FH3KO4P in P2_1/c was studied in r2SCAN, where its modulus of rigidity equals 13.4 GPa, its Young's modulus equals 32.8 GPa, its Poisson's ratio (μ) equals 0.22, its mass per unit volume equals 2.30 g cm⁻³, its bulk modulus (K) equals 18.6 GPa and its elastic anisotropy index Aᵁ equals 1.2.
Rh6IrPd in P4/mmm was studied in r2SCAN, where its 400–700 nm absorption cross section per volume of a sphere in water in the small-particle limit equals 6.5 μm²/μm³ and its 700–1350 nm absorption cross section per volume of a sphere in water in the small-particle limit equals 1.4 μm²/μm³.
Within r2SCAN, BaIn2Mg in R-3m is found to have a N_5d(EF) of Ba in states/(eV·Ba atom) of 0.90, a N_5s(EF) of In in states/(eV·In atom) of 0.029 and a N_5p(EF) of In in states/(eV·In atom) of 0.45.
BiGaO6S in P312 was studied in PBEsol, where its wavenumber of the lowest-lying optical phonon at the Brillouin zone centre (negative if imaginary) equals 85.54 cm^-1, its average high-frequency dielectric constant equals 5.225, its zero-frequency electronic refractive index (directional average) equals 2.286 and its optical birefringence (extraordinary minus ordinary) equals 0.060.
LiHg2BSe4 in I-4 (+1.5% biaxial strain in the (001) plane) was studied in PET-MAD-S 1.6 (machine-learned potential), where its wavenumber of the lowest-lying optical phonon at the Brillouin zone centre (negative if imaginary) equals 33.37 cm^-1.
Sn (100)/ZnO (0001)A was studied in r2SCAN+rVV10 (remark: this method failed a lab check: work of separation), where its work of separation per unit area equals 1.51 J/m².
Within B3LYP, AlKO16Ti7 in Pm (remark: without LO-TO splitting) is found to have a highest Γ-point phonon frequency of 807 cm^-1.
ordered Sc3In0.5Ga0.5 in P4/mmm was studied in r2SCAN, where its λ at the reflectance dip equals 460 nm and its reflectivity at the dip wavelength equals 36 %.
Within LDA, BaGe2IrPt in I-4m2 is found to have a calculated band gap of 0.0 eV.
Within r2SCAN+U+rVV10, WCl5 in C2/m is found to have a hole mass along the b-axis of 12 mₑ and a mh* (⊥ bc plane) of 24 mₑ.
Within r2SCAN, La2CoPd in Amm2 is found to have a NN La–Co separation of 2.90 Å, a NN Co–Pd separation of 2.91 Å and a NN La–Pd separation of 3.01 Å.
Within r2SCAN, Sc2CuAl3 in Pmm2 is found to have a mean Sc Bader volume of 11.9 Å3, a mean Cu Bader volume of 23.0 Å3 and a mean Al Bader volume of 19.6 Å3.
CoFeSc4 in P4/mmm was studied in r2SCAN, where its Drude plasma frequency equals 3.43 eV, its rms Fermi velocity ⟨v_F²⟩^(1/2) equals 3.65 ×10⁵ m/s, its ρλ equals 17.0 ×10⁻¹⁶ Ω m², its smallest principal plasma frequency equals 3.07 eV, its maximum Drude plasma frequency equals 3.59 eV and its resistivity–mean free path product along the best axis equals 14.1 ×10⁻¹⁶ Ω m².
Ba2LiSi3 in Fddd was studied in r2SCAN + spin-orbit coupling, where its energy separation of the spin-split valence bands equals 0.00 meV, its valence-band spin-splitting strength αv equals 0.00 eV Å, its spin splitting ΔCB equals 0.00 meV and its linear spin-splitting coefficient of the conduction band equals 0.00 eV Å.
CeN2Sm in R-3m was studied in r2SCAN, where its spectral reflectance R(λ) at 450 nm equals 24 %, its spectral reflectance R(λ) at 550 nm equals 24 %, its spectral reflectance R(λ) at 633 nm equals 33 % and its spectral reflectance R(λ) at 650 nm equals 32 %.
N3Sc2Zr in P-3m1 was studied in r2SCAN, where its density of electronic states at εF equals 0.16 per eV per atom.
Within r2SCAN+U, Mn2O6SnTi in R3 is found to have an elastic stiffness constant C15 of 5.5 GPa.
Within r2SCAN, non-crystalline Al0.75P0.25O1.75 (remark: a learned potential made the glass) is found to have a total dielectric constant (electronic + ionic) of 6.87.
The (001) surface of Nb4SbSe8 in F-43m (10.6 Å film) was studied in PBEsol, where its near-Fermi-level density of states (DOS, window half-width ≈ 0.2 eV) equals 0.550 states/eV per atom.
FeMg2O3 in P-1 was studied in r2SCAN+U, where its electron effective mass m* equals 1.80 mₑ.
Vacancy-assisted diffusion of substitutional P on Si sites in 3C-CSi (net charge 0, unpaired electrons: 1) was studied in CCSD(T) embedded in RPA+ (remark: The program warned of lost_moment; The region's orbitals weren't clearly set apart from the rest in both structures, so the two regions may not be alike; this method missed its lab check), where its E_mig for diffusion in three dimensions equals 5.31 eV.
Within r2SCAN+rVV10, Sr8SbP4 in C2/m is found to have an electronic density of states N(EF) with SO coupling of 0.12 per eV per atom.
non-crystalline silicon oxynitride (N/(N+O) = 0.19) was studied in r2SCAN+rVV10 (remark: a learned potential made the glass), where its constant-volume specific heat (harmonic approximation, 500 K) equals 0.967 J g⁻¹ K⁻¹ and its constant-volume specific heat (harmonic approximation, 600 K) equals 1.03 J g⁻¹ K⁻¹.
La3Ru2Si4 in C2/m was studied in r2SCAN, where its formation energy per atom equals -0.8 eV per atom.